Calculated properties

We ran r²SCAN+rVV10 on Co(CH4N2S)2(SCN)2 (space group P-1) and found that its T_N is 2.3 K, its mean-field estimate of the ordering temperature is 9.5 K, its T_CW is -10 K, its magnon bandwidth W is 1.7 meV and its spin-wave velocity v_sw (maximum) is 0.95 km/s.
We ran r2SCAN on NaRb2BO3 (space group C2) and found that its hull distance is 20 meV per atom, its cohesion energy is 4.54 eV/atom and its calculated density is 3.54 g/cm^3.
We ran r2SCAN on GaTi5BaN2 (space group I4mm) (remark: the magnetic order is undecided) and found that its magnetization M is 0.02 μ_B/atom.
When a selenium antisite on the tungsten site (Se(W)) in WSeS (space group P-6m2) (Wyckoff position 1d (1/3, 2/3, 0.5), most favorable growth conditions for the defect) is calculated with r²SCAN+rVV10 with HSE06 band edges, the defect formation energy ΔH_D,q (q = 0, E_F = E_V) is 3.60 eV, the defect formation energy ΔH_D,q (q = -1, E_F = E_V) is 4.58 eV and the defect formation energy ΔH_D,q (q = -2, E_F = E_V) is 6.06 eV.
When LaCuZn2 (space group Cmcm) is calculated with r2SCAN, the volume per atom is 19.0 A^3/atom.
When Rb2Co3AcF12 (space group R-3) is calculated with HSE06, the computed energy gap for one spin direction is 6.98 eV.
We ran r²SCAN+rVV10 on a configurationally random alloy of Nb0.381Sn0.619Se2 (space group P-3m1) and found that its mean nearest-neighbour Sn–Se distance is 2.72 Å and its mean nearest-neighbour Nb–Se distance is 2.63 Å.
We ran r²SCAN for the defects, against the other code's G0W0 band edges on ordered Mg0.75Zn0.25O (space group Pm-3m) and found that its p-type Fermi-level pinning energy relative to the G₀W₀ valence band maximum is 0.33 eV and its depth of the n-type pinning level below the G₀W₀ quasiparticle CBM is 1.15 eV.
When electron carriers in Bi2Ca2Sr2Se (space group I4/mmm) is calculated with HSE06+SOC, the 300 K Seebeck coefficient when doped to 1e+18 carriers per cubic centimeter is -162 uV/K and the 300 K Seebeck coefficient when doped to 1e+20 carriers per cubic centimeter is -43 uV/K.
We ran r2SCAN on Zn2HfMg (space group P3m1) (remark: the magnetic order is undecided) and found that its maximum local moment m_max is 0.64 μB, its saturation magnetization is 0.14 T, its absolute spin polarisation at the Fermi level is 6 % and its magnetic energy difference ΔE = E_other − E_FM (lowest-energy other order) is 0.0 meV per magnetic atom.
We ran r2SCAN on Pd20Mg3Si6 (space group Fm-3m) and found that its plasma frequency ω_p is 3.09 eV, its root mean square (RMS) electron velocity on the Fermi surface is 3.82 ×10⁵ m/s and its figure of merit ρ_0λ is 20.8 ×10⁻¹⁶ Ω m².
When C6H17PN2O5 (space group P-1) is calculated with PBEsol+D3(BJ), the electron band mass is 0.83 m₀.